Simulation summary

ordered Cd₀.₂₅Hg₀.₇₅Se (P4̄3m, cubic); Stillinger-Weber (force field); V/N 28.0 Å^3/atom
ErCr6Ge6 (Amm2); r²SCAN; V/N 15.6 Å^3/atom